Compound	Symmetry	Method	Result
TaRh2Ir	P4/mmm	r2SCAN meta-GGA	resistivity × MFP, worst axis 11.4 ×10⁻¹⁶ Ω m²
tetragonal Ga5ScLa4	P4/mmm	r2SCAN meta-GGA	resistivity × MFP, worst axis 50.0 ×10⁻¹⁶ Ω m²
La2Au2Al	C2/m	r2SCAN meta-GGA	resistivity × MFP, worst axis 25.9 ×10⁻¹⁶ Ω m²; current spin polarisation P 4 %
tetragonal Al2MnV3	P4mm	r2SCAN meta-GGA	resistivity × MFP, worst axis 652 ×10⁻¹⁶ Ω m²; current spin polarisation P 55 %
monoclinic Zn11ZrMg	C2/m	r2SCAN meta-GGA	resistivity × MFP, worst axis 20.5 ×10⁻¹⁶ Ω m²
monoclinic AlGaY2	P21/m	r2SCAN meta-GGA	resistivity × MFP, worst axis 32.3 ×10⁻¹⁶ Ω m²; current spin polarisation P 33 %
orthorhombic Mg5Ca7Ba	Imm2	r2SCAN meta-GGA	resistivity × MFP, worst axis 31.9 ×10⁻¹⁶ Ω m²
hexagonal Hg3Tb	P63/mmc	r2SCAN meta-GGA	resistivity × MFP, worst axis 15.5 ×10⁻¹⁶ Ω m²
tetragonal NiFeGe4	I4/mcm	r2SCAN meta-GGA	resistivity × MFP, worst axis 25.6 ×10⁻¹⁶ Ω m²
hexagonal Co5Th	P6/mmm	r2SCAN meta-GGA	resistivity × MFP, worst axis 17.4 ×10⁻¹⁶ Ω m²; current spin polarisation P 44 %
tetragonal AuPt2Sc	I4/mmm	r2SCAN meta-GGA	resistivity × MFP, worst axis 16.9 ×10⁻¹⁶ Ω m²
rhombohedral Zn7Ti6	R-3m	r2SCAN meta-GGA	resistivity × MFP, worst axis 54.2 ×10⁻¹⁶ Ω m²